DFT results

| Formula | Symmetry | Functional | Constant-volume heat capacity at 298 K (r2SCAN, harmonic approximation) [J/(mol K)] |
|---|---|---|---|
| PdRhAs | #129 | r2SCAN+rVV10, harmonic, at constant volume | 70.5 |